crystal; space group; theory; result
BF6Li3; P-3m1, #164; r2SCAN; unit cell volume (20 atoms) 223.8 Å³
ZrMo2C; P63/mmc; HSE12s+SOC; "volume of the conventional unit cell 117.8 Å³; number of atoms in the cell 8"
CN5Nb5Zr; P3m1, #156; r2SCAN; "unit-cell volume 131.7 Å³; number of atoms in the cell 12; volume per atom 10.97 Å³"
LiP5Si2; C2/m, #12; r2SCAN+rVV10; "cell volume V 649.0 Å³; number of atoms in the cell 32"
Nb2Mn3Al; Cmmm; PET-OMat-S (machine-learned potential); "conventional cell volume 167.5 Å³; number of formula units Z 2"
intermetallic Ba2MgZn; P4/mmm, #123; r2SCAN; "cell volume V 150.5 Å³; number of formula units Z 1"
silver zinc scandium chloride AgZnScCl6; P-31c, #163; r2SCAN; cell volume (18 atoms) 417.4 Å³
lanthanum platinum selenide La2PtSe; P4/mmm, #123; mBEEF; "unit cell volume 111.7 Å³; number of formula units Z 1"
intermetallic WRu2Co; P-6m2, #187; PBE; cell volume V (Z = 1) 55.31 Å³
hcp chromium; -; r2SCAN; "unit cell volume 23.16 Å³; number of atoms in the cell 2"
intermetallic MgNi5; P-62m, #189; MACE-MPA-0 (machine-learned potential); "unit cell volume (6 atoms) 71.19 Å³; volume per atom 11.86 Å³"
strontium aluminum gallium silicide SrAl2GaSi; I4mm, #107; PBEsol; unit cell volume (10 atoms) 201.4 Å³
magnetite (Fe3O4); Fd-3m; PBEsol; "unit cell volume (Z = 8) 564.9 Å³; volume per atom 10.09 Å³"
tantalum pentoxide (Ta2O5); Pmm2, #25; PBEsol; "unit cell volume 172.9 Å³; number of formula units Z 2"
GaS; Fmm2; HSE06+D3; conventional cell volume (16 atoms) 354.2 Å³
cerium manganese oxide Ce2MnO4; Fd-3m, #227; r2SCAN+U; conventional cell volume (56 atoms) 933.0 Å³
copper sulfide Cu5S3; P6_3/mmc, #194; PBEsol; unit cell volume (Z = 2) 256.2 Å³
Hf2NiSi2; C2/m; SOGGA11; unit cell volume (Z = 4) 326.8 Å³
La2NiGa10; I4/mmm; PBEsol; cell volume V (Z = 2) 481.4 Å³
Pb6S3SeTe2; C2, #5; PET-OMAD-S (machine-learned potential); "unit cell volume 690.9 Å³; number of formula units Z 2; volume per atom 28.79 Å³"
Mg2NiV2O8; Cmce; PBE+U; "unit cell volume (52 atoms) 590.7 Å³; volume per atom 11.36 Å³"
1T-platinum diselenide; P-3m1, #164; rVV10; volume of the conventional unit cell (3 atoms) 65.35 Å³
In4SbTe3; I4/mmm, #139; r2SCAN; cell volume (16 atoms) 473.3 Å³
Ge2MoO6; P2_1/c, #14; r2SCAN+U; "cell volume V 178.6 Å³; number of atoms in the cell 18"